MoRh3Al2 [P4/mmm]
functional: r²SCAN
G: 138 GPa
tensile modulus: 348 GPa
Poisson ratio: 0.26
density: 9.32 g/cc
bulk modulus B: 241 GPa
universal elastic anisotropy index: 0.16

epsilon-VO(PO4) [Cc]
functional: r²SCAN
G: 42.3 GPa
tensile modulus: 102 GPa
Poisson ratio: 0.21
density: 3.29 g/cc
bulk modulus B: 41.7 GPa
universal elastic anisotropy index: 2.8

Y6Mg5Ga [Cmmm]
functional: r²SCAN
G: 29.4 GPa
tensile modulus: 73.0 GPa
Poisson ratio: 0.24
density: 3.76 g/cc
bulk modulus B: 47.4 GPa
universal elastic anisotropy index: 2.1

Ca24Co5GaO36 [P-3]
functional: r2SCAN+U
G: 66 GPa
tensile modulus: 169 GPa